Simulation summary

At the MS-B86bl level, Fe5B2Pb (I4/mcm) shows an average DOS within approximately ±0.4 eV of the Fermi level of 0.693 states/eV per atom, a spin polarization P close to the Fermi level of -33.56 % and a maximum local spin moment of 2.216 Bohr magnetons.
At the DFT-r2SCAN level, Hf4SnAsN2 (P-6m2, No. 187) (remark: doubtful) shows an average DOS within approximately ±0.4 eV of the Fermi level of 0.359 states/eV per atom.
According to DFT-r2SCAN, Y3Ni4Si4 (Immm, No. 71) has an average DOS within approximately ±0.4 eV of the Fermi level of 0.550 states/eV per atom.
At the AM05 level, the Y_Au defect in blue gold (AuIn2) (on 1 of 8 sublattice sites) (remark: doubtful) shows an average DOS within approximately ±0.4 eV of the Fermi level of 0.367 states/eV per atom.
At the DFT-HSE06 level, the P_Si defect (site 9 of 10) in Sn3GeSi10 (Cm, No. 8) (on 1 of 50 sublattice sites) shows an average DOS within approximately ±0.4 eV of the Fermi level of 0.117 states/eV per atom.
According to optB88-vdW, CoPtNi2 (I4/mmm, No. 139) has an average DOS within approximately ±0.4 eV of the Fermi level of 1.392 states/eV per atom, a spin polarization P close to the Fermi level of -54.81 % and a maximum local spin moment of 1.739 Bohr magnetons.
At the DFT-r2SCAN level, Fe4Pt3Pd (P-1) shows an average DOS within approximately ±0.4 eV of the Fermi level of 0.611 states/eV per atom, a spin polarization P close to the Fermi level of -57.42 % and a maximum local spin moment of 3.323 Bohr magnetons.
At the DFT-r2SCAN level, the C_i× defect in Ga3Se4 (P-43m, No. 215) (supercell of 28 atoms) shows an average DOS within approximately ±0.4 eV of the Fermi level of 0.257 states/eV per atom.
At the LDA+U level, the Fe_V defect in UV2O6 (P-31m, No. 162) (on 1 of 6 sublattice sites) (remark: doubtful) shows an average DOS within approximately ±0.4 eV of the Fermi level of 0.620 states/eV per atom and a spin polarization P close to the Fermi level of 39.91 %.
According to DFT-r2SCAN, Ni8Al3C (P422, No. 89) has an average DOS within approximately ±0.4 eV of the Fermi level of 0.643 states/eV per atom.
According to DFT-PBEsol, MoCoGe (Pnma, No. 62) has an average DOS within approximately ±0.4 eV of the Fermi level of 0.934 states/eV per atom.
At the DFT-PBEsol level, Ta3Pt2 (Fmmm, No. 69) (remark: doubtful: it relaxed to a cell whose proportions differ from the given one's by over 8%) shows an average DOS within approximately ±0.4 eV of the Fermi level of 0.755 states/eV per atom and a max. Γ phonon freq. (computed cell) of 178.8 cm^-1.
According to DFT-r2SCAN, Ti2CN (P3m1, No. 156) has an average DOS within approximately ±0.4 eV of the Fermi level of 0.333 states/eV per atom and an energy per atom referenced to the P-3m1-ordered phase with 33% unlike pairs of 3.926 meV per atom.
According to DFT-HSE06, Sn4SbAs2 (C2, No. 5) has an average DOS within approximately ±0.4 eV of the Fermi level of 0.368 states/eV per atom.
At the DFT-PBEsol level, Hf3Zr3VBi2 (P31m, No. 157) (remark: doubtful: the average over energy may be far from the value at the Fermi level itself, and can even change the other way) shows an average DOS within approximately ±0.4 eV of the Fermi level of 0.799 states/eV per atom.
At the r2SCAN+SOC level, Hf5TiN6 (P2/m, No. 10) shows an average DOS within approximately ±0.4 eV of the Fermi level of 0.324 states/eV per atom.
According to HLE17, TaWV2Se8 (Imm2) (no spin) has an average DOS within approximately ±0.4 eV of the Fermi level of 0.676 states/eV per atom.
According to DFT-HSE06, Mg substituting for Ca in Ca2LaAl9 (R-3m) (1 in 8) has an average DOS within approximately ±0.4 eV of the Fermi level of 0.364 states/eV per atom.
At the SOGGA level, Sc3Fe4Ge2Si2 (Immm) (remark: not the ground state) shows an average DOS within approximately ±0.4 eV of the Fermi level of 0.901 states/eV per atom, a spin polarization P close to the Fermi level of -36.67 % and a maximum local spin moment of 1.555 Bohr magnetons.
At the DFT-HSE06 level, a neutral Zr vacancy (site 3 of 3) in Zr3MoSi2 (Pmc21) (24-atom cell) shows an average DOS within approximately ±0.4 eV of the Fermi level of 0.590 states/eV per atom.
At the DFT-PBEsol level, a neutral Li vacancy (6-fold site) in Li2NiO6I (R3) (40-atom cell) shows an average DOS within approximately ±0.4 eV of the Fermi level of 0.314 states/eV per atom, a spin polarization P close to the Fermi level of 44.15 %, a cell spin magnetic moment of 3 Bohr magnetons and a maximum local spin moment of 0.579 Bohr magnetons.
At the DFT (LDA) level, the Cu_Si defect in CaF2-type nickel disilicide (on 1 of 32 sublattice sites) (remark: doubtful) shows an average DOS within approximately ±0.4 eV of the Fermi level of 0.285 states/eV per atom.
At the DFT-r2SCAN level, TiV3Co4Si4 (Pm, No. 6) shows an average DOS within approximately ±0.4 eV of the Fermi level of 0.684 states/eV per atom.
According to DFT-PBEsol, the Mn_Fe defect in Ba3Fe2InO9 (P-3m1, No. 164) (on 1 of 4 sublattice sites) has an average DOS within approximately ±0.4 eV of the Fermi level of 0.229 states/eV per atom, a spin polarization P close to the Fermi level of 20.74 %, a cell spin magnetic moment of 12.99 Bohr magnetons and a maximum local spin moment of 2.641 Bohr magnetons.